First-principles data

r²SCAN gives FePt5Sb (space group P4/mmm, tetragonal) a formation energy of -0.3 eV per atom.
PBEsol gives HfPtIn5 (space group P4/mmm) a formation energy of -0.2 eV per atom.
MACE-MPA-0 (machine-learned potential) gives ReW2S6 (space group Cm, monoclinic) (remark: doubtful: it includes the strain energy of another functional's geometry) a formation energy of -0.7 eV per atom.
r2SCAN+rVV10 predicts that BaCaFeSe3 (space group Cmcm, orthorhombic) has a formation energy of -1.7 eV per atom.
r²SCAN gives ScSnO2 (space group R-3m, rhombohedral) a formation energy of -2.6 eV per atom.
SCAN gives LaO3 (space group Cmcm, orthorhombic) (remark: doubtful: it includes the strain energy of another functional's geometry) a formation energy of -2.4 eV per atom.
r2SCAN+rVV10 gives Ni2MoSe5 (space group P3m1) a formation energy of -0.5 eV per atom.
PET-OMat-S (machine-learned potential) gives θ-Al2Cu (space group I4/mcm) a formation energy of -0.1 eV per atom. Measurements on Al2Cu (I4/mcm) find a formation enthalpy of -9.75 kcal/mol, or -0.141 eV/atom (298 K).
r2SCAN+rVV10 gives ordered BiSb0.5As0.5 (space group R-3m, rhombohedral) a formation energy of 0.0 eV per atom.
BLYP predicts that CdInSbS (space group R3m) has a formation energy of -0.5 eV per atom.
HSE06 gives Y6RuSe5 (space group C2/m) a formation energy of -1.7 eV per atom.
r²SCAN gives Fe2MnGeN (space group I4/mcm, tetragonal) (remark: not the ground state; doubtful) a formation energy of -0.1 eV per atom.
r2SCAN+rVV10 gives FeTe (space group Cmme) a formation energy of -0.1 eV per atom.
r²SCAN gives CaNi2Zn3 (space group P6/mmm, hexagonal) a formation energy of -0.3 eV per atom.
r²SCAN predicts that SrPdGa (space group P21/c, monoclinic) has a formation energy of -0.7 eV per atom.
r2SCAN+U gives CaMg14FeO16 (space group P4/mmm, tetragonal) a formation energy of -2.9 eV per atom.
r²SCAN gives ZnGa2Sn2 (space group P4/mbm, tetragonal) a formation energy of 0.2 eV per atom.
r²SCAN gives Au4GaBi2Sb (space group P2/m, monoclinic) a formation energy of 0.0 eV per atom.
r²SCAN gives LiYbGaF6 (space group P-31c, trigonal) a formation energy of -3.4 eV per atom.
r²SCAN predicts that Mo4N3 (space group Imm2, orthorhombic) has a formation energy of -0.4 eV per atom.
PBEsol gives RbCeTe2 (space group R-3m, rhombohedral) a formation energy of -1.3 eV per atom.
PBEsol+D3 predicts that CuAu-ordered CuAlSe2 (space group P-4m2, tetragonal) has a formation energy of -0.6 eV per atom.
r²SCAN predicts that Ca3CoIrO6 (space group R-3c) has a formation energy of -2.2 eV per atom.
PET-OMat-S (machine-learned potential) predicts that Co2LiGe (space group Fm-3m) has a formation energy of -0.2 eV per atom.